Simulation summary

intermetallic Ba5Ga2Al3Sn in #187 | r2SCAN | elastic stiffness constant C11 64.1 GPa | elastic stiffness constant C12 18.1 GPa | elastic stiffness constant C13 18.6 GPa | elastic stiffness constant C33 66.0 GPa | elastic stiffness constant C44 21.8 GPa
indium tin fluoride (In2SnF6) in #12 | PBEsol (remark: doubtful) | imaginary part of the refractive index at 589 nm 0.050
magnesium cadmium mercury selenide (MgCdHg2Se4) in #156 | PBEsol0 | calculated bandgap 1.11 eV
Pd(001) on Ta2O5(111) (B-type pentoxide structure) | r2SCAN+rVV10 (remark: this method failed a lab check: a work of adhesion's change between two substrates) | reversible work per unit area to separate the interface into two free surfaces 1.14 J m-2 | adhesion energy Wad (capped at twice the metal's surface energy) 1.14 J m-2 | θc 117 °